First-principles data

* trigonal Hf10Sn7 (P-31m): DFT (r2SCAN) Re εr at 633 nm wavelength 3.6, absorptive part ε2 of the complex permittivity for 633 nm light 18
* cubic CaNiSi (P213): DFT (r2SCAN) Re εr at 633 nm wavelength -2.5, absorptive part ε2 of the complex permittivity for 633 nm light 20
* orthorhombic B6CuSc2 (Pbam): DFT (r2SCAN) Re εr at 633 nm wavelength 3.7, absorptive part ε2 of the complex permittivity for 633 nm light 13
* monoclinic Au7Zn5 (C2/m): DFT (r2SCAN) Re εr at 633 nm wavelength -16, absorptive part ε2 of the complex permittivity for 633 nm light 12
* monoclinic RhRuTe4 (P21/c): DFT (r2SCAN) Re εr at 633 nm wavelength 20, absorptive part ε2 of the complex permittivity for 633 nm light 17
* PdAg2Zn4 (P2/m): DFT (r2SCAN) Re εr at 633 nm wavelength -17, absorptive part ε2 of the complex permittivity for 633 nm light 12
* Zn6Ga (R-3): DFT (r2SCAN) Re εr at 633 nm wavelength -31, absorptive part ε2 of the complex permittivity for 633 nm light 42
* tetragonal Al2RhSc3 (P4/mmm): DFT (r2SCAN) Re εr at 633 nm wavelength 1.1, absorptive part ε2 of the complex permittivity for 633 nm light 27
* tetragonal CuPt3Si4Sr2 (P-4m2): DFT (r2SCAN) Re εr at 633 nm wavelength -10, absorptive part ε2 of the complex permittivity for 633 nm light 13
* orthorhombic Au5Zn3 (Immm): DFT (r2SCAN) Re εr at 633 nm wavelength -15, absorptive part ε2 of the complex permittivity for 633 nm light 8.6
* tetragonal Fe2Mo2Y (I4/mmm): DFT (r2SCAN) Re εr at 633 nm wavelength 14, absorptive part ε2 of the complex permittivity for 633 nm light 26
* tetragonal LaSc4Zn5 (P4/mmm): DFT (r2SCAN) Re εr at 633 nm wavelength 0.84, absorptive part ε2 of the complex permittivity for 633 nm light 18